Calculated properties

AgCu<sub>4</sub>Pd<sub>3</sub> (Im-3m, No. 229) | r²SCAN | unit cell volume: 215.0 Å³ | number of atoms in the cell: 16